DFT results

Within r2SCAN with HSE06 band edges, a substitutional Al impurity at the Ga site (Al_Ga) in RuGa3 (P42/mnm) (Wyckoff position 8j (0.35, 0.35, 0.27), chemical potential limit giving the lowest defect formation energy) is found to have a charge-state 0 formation energy (E_F at the VB maximum) of 0.16 eV and a charge-state -2 formation energy (E_F at the VB maximum) of 2.26 eV.
Within r2SCAN meta-GGA, YPd3Sb2 (C2/m) is found to have an antimony 5p occupation number per atom of 3.5 and a band center ε_5p − E_F of occupied Sb states of -3.90 eV.
Within r2SCAN with HSE06 band edges, a N vacancy (Vac_N) in Ba2VN3 (Cmce) (8f (0, 0.1, 0.37)) (remark: further charges may be stable) is found to have a number of unpaired electrons (q = +2) of 1 and a number of unpaired electrons (q = +1) of 0.00.
lithium yttrium polyphosphate (C2/c) was studied in r2SCAN meta-GGA, where its bulk modulus B_0 equals 60 GPa.
A (211)-oriented surface of L12 Ni3Ge was studied in r2SCAN meta-GGA, where its surface formation energy equals 2.12 J/m2.
Within r2SCAN with HSE06 band edges, a substitutional N impurity at the O site (N_O) in tetragonal yttrium oxyfluoride (P4/nmm) is found to have a ZPL (e⁻ capture at q = 0) of 4.32 eV, a structural relaxation energy after a defect of charge 0 captures an electron of 1.45 eV, an avg. phonon energy (e⁻ capture at q = 0) of 50 meV, a lower bound to the Huang-Rhys S factor for electron capture at a centre in charge state 0 of 28.7, a classical barrier height E_b for radiationless electron capture at defect charge 0 of 1.43 eV and a luminescence peak if a centre of charge 0 captures an electron radiatively of 2.87 eV.
Within r2SCAN on a learned potential's paths, migration of the Ir vacancy in CoIr7 (Fm-3m) (path: the easiest) is found to have a migration energy ΔE_m of 2.52 eV.
aluminum monoxycarbide (R-3m) was studied in HSE06 + spin-orbit coupling, where its Seebeck tensor component S_aa at 900 K without doping equals -184 μV/K and its S_c (undoped, 900 K) equals -1062 μV/K.
Li4Pa3Se8 (R-3m) was studied in r2SCAN+rVV10, where its Pa spin moment magnitude (with SOC) equals 0.87 μ_B.
Within r2SCAN with HSE06 band edges, a substitutional S dopant (S_Si) in diamond cubic silicon (defect formation energy minimized over growth conditions) (remark: further charges may be stable) is found to have a defect formation energy at mid-gap of 2.34 eV.
CaPd2In5 (Immm) was studied in r2SCAN meta-GGA, where its hyperbolic spectral bandwidth Δ(ħω) equals 0.00 eV and its ⟨ε_2^inter⟩ (800–2500 nm) equals 43.
Within r2SCAN meta-GGA, Ba2CaNbO6 (Fm-3m) is found to have an E_f of -2.98 eV/atom.
Pd13Al2 (C2/m) was studied in r2SCAN meta-GGA, where its density equals 10.82 g/cm3, its E_hull (compound itself excluded from the hull) equals 19 meV atom⁻¹, its atomization energy per atom equals 4.38 eV/atom and its density of states at the Fermi level equals 1.08 per eV per atom.
Within r2SCAN meta-GGA, VRuGe (P-3m1) is found to have an ε_2^inter(3 eV) of 22 and an ε_2^inter(5 eV) of 10.
Tl3Pb2TaS6 (C2/m) was studied in r2SCAN+rVV10, where its energy above hull (E_hull) equals 3 meV atom⁻¹, its atomization energy per atom equals 4.09 eV/atom, its density equals 7.61 g/cm3 and its formation energy with SOC equals -0.670 eV/atom.
NiBi2 (C2/m) was studied in r2SCAN+rVV10 (remark: without LO-TO splitting), where its highest phonon wavenumber at q = 0 (without LO–TO splitting) equals 214 1/cm.